NbSi$_{4}$C$_{5}$ (No. 156) was studied in HSE06, where its cell volume equals 110.7 Å³ and its number of formula units Z equals 1.